DFT results

| Crystal | Symmetry | Theory | Density [g/cm³] | Energy above competing phases [meV/atom] | Cohesive energy [eV/atom] | lab value |
|---|---|---|---|---|---|---|
| Cu<sub>2</sub>Mn<sub>3</sub>O<sub>8</sub> | No. 12 | DFT-r2SCAN | 5.37 | 17 | 4.70 | density 5.23 g/cm³ (monoclinic, single crystal, directly measured density, not X-ray) |